First-principles data

DFT-PBEsol run on KCuO (Cmcm) (remark: doubtful) finished: relative permittivity ε_r (electronic contribution, averaged over directions) = 3.910, polarization-averaged long-wavelength refractive index = 1.977
DFT-r2SCAN run on 4H-SiC–a-Zr0.7Si0.3O2 interface (remark: a learned potential made the glass) finished: insulator density = 4.33 g/cc, insulator ε_∞ = 3.73
DFT-r2SCAN run on WCoP8 (P-31c) finished: density of states at the Fermi energy including spin-orbit interaction = 0.35 per eV per atom, spin-orbit-corrected cohesive energy E_coh = 4.22 eV/atom
GFN1-xTB (tight binding) run on GaAl3As3Sb (P3m1) (remark: without LO-TO splitting) finished: highest phonon wavenumber at q = 0 (without LO–TO splitting) = 394 cm⁻¹